DFT results

We ran r2SCAN meta-GGA on FeRh<sub>4</sub>AgGa<sub>2</sub> (space group P4/mmm) and found that its density of states within about 0.2 eV of the Fermi energy is 0.407 states/eV per atom, its electron spin polarization in an energy window around E<sub>F</sub> is -28.55 % and its maximum site-projected spin moment is 3.378 Bohr magnetons.
We ran PBEsol+SOC on vanadium metal (space group P6/mmm) and found that its density of states within about 0.2 eV of the Fermi energy is 1.219 states/eV per atom and its average Fermi velocity is 3.445 10⁵ m/s.
When the Ti<sub>3</sub>ZnAl (001) surface (space group Cmcm) (7.8 Å thick) is calculated with DFT-LDA, the density of states within about 0.2 eV of the Fermi energy is 1.327 states/eV per atom.
When FeCo2Sb (space group I4/mmm) is calculated with HSE12s (remark: doubtful: the cell isn't fully relaxed), the density of states within about 0.2 eV of the Fermi energy is 0.159 states/eV per atom, the electron spin polarization in an energy window around E<sub>F</sub> is -32.62 % and the maximum site-projected spin moment is 3.525 Bohr magnetons.